Crystal, Space group, Method, Density [g/cm³], Energy above competing phases [meV/atom], Cohesive energy [eV/atom]
CsCu3TiSe4, P21/m, DFT-r2SCAN, 5.08, -15, 3.90